Computed values

r²SCAN+rVV10 gives YLuNi2Sb2 in P-4m2 a unit-cell volume (Z = 1) of 122.3 Å³.

MACE-MPA-0 (machine-learned potential) predicts that BaAl2SnO6 in R-3 has a conventional cell volume (hexagonal axes) of 443.6 Å³ and a number of atoms in the cell of 30.

r²SCAN+rVV10 gives PtNiGeSi in P21/m a unit-cell volume (8 atoms) of 113.0 Å³.

MACE-MPA-0 (machine-learned potential) gives ZrSn3O8 in I-42m a volume of the conventional unit cell (Z = 2) of 285.8 Å³.

DFT-r2SCAN predicts that BiCuOSe in P4/nmm has a cell volume V of 138.6 Å³, a number of formula units Z of 2 and a volume per atom of 17.32 Å³.

r²SCAN+U gives CuMn2CrO6 in P1 a cell volume V of 98.60 Å³ and a number of formula units Z of 1.

DFT-HSE06 predicts that NiAs-type NbS has a unit cell volume of 60.99 Å³, a number of atoms in the cell of 4 and a volume per atom of 15.25 Å³.

DFT-PBE gives MgHgSe2 in R3m a conventional cell volume (hexagonal axes) of 345.3 Å³ and a number of formula units Z of 3.